Calculated properties

| formula | space group | method | remark | result |
|---|---|---|---|---|
| KSiH3 | P21/m | r2SCAN | - | unit cell volume (Z = 2) 161.0 Å³ |
| Mg1 Ru3 V2 | No. 123 | r2SCAN | - | unit cell volume 83.46 Å³; number of atoms in the cell 6 |
| Au1 Mg1 Pd1 Zr1 | No. 216 | HSE06 | - | unit-cell volume (16 atoms) 288.5 Å³; volume per atom 18.03 Å³ |
| Mn1 O6 Sr1 W1 | No. 149 | BEEF-vdW | - | unit-cell volume (Z = 1) 124.7 Å³; volume per atom 13.86 Å³ |
| Hf1 N4 Ti3 | No. 221 | r2SCAN-L | - | cell volume V 81.36 Å³; number of formula units Z 1 |
| triclinic WO3 | No. 2 | r2SCAN | - | unit cell volume 428.2 Å³; number of atoms in the cell 32 |
| Co1 Mn1 Ni6 | No. 225 | r2SCAN | - | conventional cell volume (Z = 4) 347.8 Å³ |
| Cl6 Cs2 In1 Na1 | No. 225 | PET-OMat-S (machine-learned potential) | - | cell volume (40 atoms) 1244 Å³ |
| Sn1 Zn1 Zr1 | No. 194 | MACE-MPA-0 (machine-learned potential) | doubtful: it relaxed to a cell whose proportions differ from the given one's by over 8% | volume of the conventional unit cell (6 atoms) 118.7 Å³ |
| Bi1 La2 Te2 Y1 | No. 5 | PET-OMAD-S (machine-learned potential) | - | cell volume V (12 atoms) 384.0 Å³ |
| CsTh6Al7Si11 | P-6m2 | r2SCAN | - | cell volume V 558.2 Å³; number of atoms in the cell 25; volume per atom 22.33 Å³ |
| Zn3InScO6 | R3m | MACE-MPA-0 (machine-learned potential) | - | unit cell volume (hexagonal axes) 426.3 Å³; number of atoms in the cell 33 |
| NdIr5 | P6/mmm | r2SCAN | - | cell volume V (Z = 1) 105.3 Å³ |
| Bi2 I1 O4 Pr1 | No. 123 | PBEsol | - | volume of the conventional unit cell 148.1 Å³; number of atoms in the cell 8 |
| schiavinatoite (NbBO4) | - | r2SCAN | - | volume of the unit cell 213.1 Å³; number of atoms in the cell 24; volume per atom 8.880 Å³ |
| HfGeO4 | Cmmm | PBEsol | - | unit cell volume (Z = 2) 131.1 Å³ |